Simulation summary

r²SCAN run on (1 0 0) ZnCo₂Y₆ surface [Immm, #71], outermost layer Y, subsurface Y and Y₂Co₂Zn finished: directionally averaged tensile surface stress = 0.2 N/m
r²SCAN run on (1 0 0) Al₃Ni₂Mn surface [P4/mmm, #123], outermost layer half a plane of Al, subsurface MnNi₂ finished: directionally averaged tensile surface stress = 3.3 N/m
r²SCAN run on (0 0 1) Zn₃Ru surface [I4/mmm, #139], outermost layer half a plane of Zn, subsurface Zn finished: directionally averaged tensile surface stress = 1.1 N/m
r²SCAN run on CaGaSn [P63/mmc], (10-10) surface, ending in half a plane of Ca over GaSn finished: directionally averaged tensile surface stress = 1.3 N/m